compound  symmetry  theory  result
Nb₃Cr₂N₅  C2/m  PET-OMat-S (machine-learned potential)  conventional cell volume (20 atoms) 203.6 Å³
KNa₂YCl₆  R3  DFT-PBEsol  conventional cell volume (hexagonal axes) 826.1 Å³; number of formula units Z 3